{"formula": "UCoAl4", "sg": "P-62m", "xc": "DFT (r2SCAN)", "unit cell volume (18 atoms) [Å³]": 296.3}